Crystal; Space group; System; Theory; Result
AuSn4 with nickel occupying 2 out of 4 gold sites and antimony occupying 2 out of 16 tin sites; -; -; r2SCAN meta-GGA; "volume change vs. the unreacted elements -3.96 %; enthalpy of formation -0.0684 eV/atom; reaction energy for formation from competing phases 0.048 eV/atom"
SrMg2P2; P-3m1, #164; -; PET-OMAD-S (machine-learned potential); entropy at 298.15 K 138.30 J/(mol K)
Sr2YGaS5; Cmc21; -; r2SCAN meta-GGA; "vibrational contribution to the entropy at 50 K 28.8 J/(mol K); vibrational contribution to the entropy at 100 K 93.6 J/(mol K); vibrational contribution to the entropy at 200 K 207.0 J/(mol K); vibrational contribution to the entropy at 298 K 286.2 J/(mol K); vibrational contribution to the entropy at 600 K 436.5 J/(mol K); vibrational contribution to the entropy at 1000 K 549.9 J/(mol K)"
MgCdSi2P4; I-4, #82; -; r2SCAN meta-GGA; "isotropically averaged linear thermal expansion coefficient (TEC) at room temperature 4.040 ppm/K; macroscopic Grüneisen parameter at room temperature 0.598; constant-pressure heat capacity at room temperature 167.92 J/(mol K); entropy at 298.15 K 191.68 J/(mol K)"
Sr3Pd7Au2; R-3m, #166; -; r2SCAN meta-GGA; "energy above the ground-state hull 0.0 meV per atom; cohesive energy (E_coh) 4.02 eV atom⁻¹; Fermi-level density of states 0.43 per eV per atom; unrenormalized Sommerfeld coefficient γ_0 12.1 mJ/(mol K²); D_calc 9.75 g/cm3; formation energy per atom including spin-orbit coupling -0.607 eV atom⁻¹"
AgAuTe; F-43m, #216; -; r2SCAN meta-GGA; "energy above the ground-state hull 91 meV per atom; cohesive energy (E_coh) 2.86 eV atom⁻¹; Fermi-level density of states 0.05 per eV per atom; unrenormalized Sommerfeld coefficient γ_0 0.33 mJ/(mol K²); D_calc 10.02 g/cm3; formation energy per atom including spin-orbit coupling -0.005 eV atom⁻¹"
SrSnSe3; Pnma, #62; -; r2SCAN+rVV10; "heat capacity at 50 K and constant volume 52.0 J/(mol K); heat capacity at 100 K and constant volume 94.5 J/(mol K); heat capacity at 200 K and constant volume 116.0 J/(mol K); heat capacity at 298 K and constant volume 120.5 J/(mol K); heat capacity at 600 K and constant volume 123.5 J/(mol K); heat capacity at 1000 K and constant volume 124.5 J/(mol K)"
Cu2ZnO4; I4_1/amd, #141; -; r2SCAN meta-GGA; "heat capacity at 50 K and constant volume 20.3 J/(mol K); heat capacity at 100 K and constant volume 53.9 J/(mol K); heat capacity at 200 K and constant volume 102.2 J/(mol K); heat capacity at 298 K and constant volume 130.2 J/(mol K); heat capacity at 600 K and constant volume 161.0 J/(mol K); heat capacity at 1000 K and constant volume 169.4 J/(mol K)"
Sr3Ni2; Cmmm, #65; -; r2SCAN meta-GGA; "energy above the ground-state hull 88 meV per atom; cohesive energy (E_coh) 2.88 eV atom⁻¹; Fermi-level density of states 0.57 per eV per atom; unrenormalized Sommerfeld coefficient γ_0 6.75 mJ/(mol K²); D_calc 3.99 g/cm3"
MgTi3N4; Cmmm, #65; -; r2SCAN, quasi-harmonic to first order, at constant pressure, with the electrons' part, if any; r2SCAN isobaric heat capacity at room temperature 148.8 J/(mol K)
V6TeSe; P-3; -; PBEsol+DMFT; Sommerfeld coefficient 17.104 mJ/(mol K²)
Ti4AlBi2; I4/mcm, #140; -; r2SCAN+DMFT at 600 K with a fixed double counting; "share of the density of states projected onto magnetic ions at the poorer gap edge in dynamical mean-field theory (0 if there is no gap or a wide band sets it) 0.00 %; electronic heat capacity coefficient by DMFT 36.12 mJ/(mol K²)"
calcium triflate (CaC2S2O6F6); R-3, #148; -; r2SCAN+rVV10; "heat capacity at 50 K and constant volume 87 J/(mol K); heat capacity at 100 K and constant volume 139 J/(mol K); heat capacity at 200 K and constant volume 218 J/(mol K); heat capacity at 298 K and constant volume 270 J/(mol K); heat capacity at 600 K and constant volume 357 J/(mol K); heat capacity at 1000 K and constant volume 394 J/(mol K)"
LiFe3C; Pm-3m, #221; -; PBEsol+DMFT; Sommerfeld coefficient 79.55 mJ/(mol K²)
V2Si; I4/mmm, #139; -; PBEsol+DMFT; Sommerfeld coefficient 5.160 mJ/(mol K²)
Pd2TiIn; P4/mmm, #123; -; r2SCAN meta-GGA; "energy above the ground-state hull 23 meV per atom; cohesive energy (E_coh) 4.42 eV atom⁻¹; Fermi-level density of states 0.49 per eV per atom; unrenormalized Sommerfeld coefficient γ_0 4.64 mJ/(mol K²); D_calc 9.34 g/cm3"
Sr3Cu4Al2; C2/m, #12; -; r2SCAN meta-GGA; "energy above the ground-state hull 35 meV per atom; cohesive energy (E_coh) 3.32 eV atom⁻¹; Fermi-level density of states 0.47 per eV per atom; unrenormalized Sommerfeld coefficient γ_0 9.99 mJ/(mol K²); D_calc 4.62 g/cm3"
Nb3Cr2Ru; P4/mmm; -; r2SCAN meta-GGA; "energy above the ground-state hull 111 meV per atom; cohesive energy (E_coh) 5.48 eV atom⁻¹; Fermi-level density of states 0.47 per eV per atom; unrenormalized Sommerfeld coefficient γ_0 6.72 mJ/(mol K²); D_calc 8.85 g/cm3"
(10-11)-oriented IrCo surface; R-3m, #166; 9.1 Å slab; PBEsol+DMFT; Sommerfeld coefficient 22.14 mJ/(mol K²)
Ta3NbB4; Pm-3m, #221; -; PBEsol+DMFT; Sommerfeld coefficient 3.288 mJ/(mol K²)
Tl8Pb; I4/mmm, #139; -; r2SCAN meta-GGA; "energy above the ground-state hull 11 meV per atom; cohesive energy (E_coh) 2.16 eV atom⁻¹; Fermi-level density of states 0.42 per eV per atom; unrenormalized Sommerfeld coefficient γ_0 8.91 mJ/(mol K²); D_calc 11.23 g/cm3; formation energy per atom including spin-orbit coupling 0.005 eV atom⁻¹"
Mn6N; P-31m; +0.8% biaxial strain in the (0001) plane; PBEsol+DMFT; Sommerfeld coefficient 30.737 mJ/(mol K²)
YCoRuP2; F222, #22; -; PBEsol+DMFT; Sommerfeld coefficient 7.235 mJ/(mol K²)
LaCu2Au10; Fmmm, #69; -; r2SCAN meta-GGA; "energy above the ground-state hull 9 meV per atom; cohesive energy (E_coh) 3.81 eV atom⁻¹; Fermi-level density of states 0.31 per eV per atom; unrenormalized Sommerfeld coefficient γ_0 9.5 mJ/(mol K²); D_calc 15.65 g/cm3; formation energy per atom including spin-orbit coupling -0.276 eV atom⁻¹"